Calculated properties

Formula; Space group; System; Theory; Remark; Result
NaBaUCl₆; P-31c; -; r²SCAN+U; -; "ΔE_hull 60 meV/atom; density ρ 3.44 g/cm3"
TaCo₃Ga₂; P-3m1; -; r²SCAN; -; "logarithmic volume derivative of the magnetic moment 1.39; bulk modulus 203 GPa"
ordered Mg₀.₅Zn₀.₅Se; Cm; -; r²SCAN with spin–orbit coupling; -; "spin-orbit splitting energy Δ0 of the valence band 0.37 eV; spin splitting ΔEVB 0.00 meV; CB spin splitting 0.00 meV"
W2V2Si3Ge; Pm; -; PET-OMAD-S (machine-learned potential); -; "Voigt–Reuss–Hill shear modulus 76.22 GPa; Young's modulus (Voigt–Reuss–Hill average) 202.0 GPa; Poisson's ratio from the Hill-averaged bulk and shear moduli 0.325; longitudinal sound speed in the polycrystalline material 5.642 km s⁻¹; S-wave velocity of the polycrystalline material 2.873 km s⁻¹; Debye temperature from elastic constants 396.9 K"
WAl₁₂; Im-3; -; r²SCAN; -; "phonon free energy Fph(50 K) 44 meV/atom; phonon free energy Fph(100 K) 42 meV/atom; phonon free energy Fph(200 K) 31 meV/atom; phonon free energy Fph(298 K) 10 meV/atom; phonon free energy Fph(600 K) -96 meV/atom; phonon free energy Fph(1000 K) -294 meV/atom"
BiGaO₃; Pcca; -; r²SCAN+D4; -; "frequency of the lowest Γ-point optical mode (negative values denote imaginary frequencies) 23.83 cm⁻¹; ε∞ (isotropic average) 4.792; isotropically averaged refractive index n(λ → ∞) 2.189"
La4ZnAl2; R-3m; -; r²SCAN; -; DOS at the Fermi level 0.95 per eV per atom
elpasolite Cs2KAlF6; Fm-3m; -; r²SCAN; -; "ΔE_hull 0.0 meV/atom; E_coh 4.57 eV per atom; density ρ 4.25 g/cm3"
TiGeMoO₆; P-31c; -; r²SCAN+U; -; Curie-Weiss temperature θCW -74 K
Zr₂IrAl₃; R-3m; double counting: fixed, bands: r2scan, kelvin: 600; r²SCAN+DMFT at 600 K with a fixed double counting; -; share of the density of states projected onto magnetic ions at the poorer gap edge in dynamical mean-field theory (0 if there is no gap or a wide band sets it) 0.00 %
ZrZn₁₆; Cmcm; -; r²SCAN; -; worst-axis ρ0λ 29.2 ×10⁻¹⁶ Ω m²
CaLaMgTaO₆(010) surface; Pc; -; r²SCAN; -; ΔE_H* (anion site) 0.75 eV
CsRbCdSnTe₄; I222; -; HSE; -; computed band gap 1.71 eV
Y₃FePt₁₂; P4/mmm; -; r²SCAN; -; size of the spin moment per iron atom with spin-orbit interaction included 3.62 Bohr magnetons
Bi₂Ge₃Te₆; R3m; at 600 K; r²SCAN+rVV10; "metallic, and in good metals electrons carry most of the heat; the lattice part leaves out scattering by electrons, so may be too high"; "κL along a 0.92 W/(m K); lattice thermal conductivity along the b axis 0.92 W/(m K)"
VN₃S₂Br₂; P-1; -; r²SCAN+rVV10 shifted to the HSE06 gap; -; "computed absorption onset energy minus bandgap 0.07 eV; photon energy at which the direct absorption coefficient reaches 10 μm⁻¹ 2.72 eV; α_dir(589 nm) 4.0 per μm; photovoltaic efficiency limit of a 0.5 μm film from direct optical transitions 28.1 %"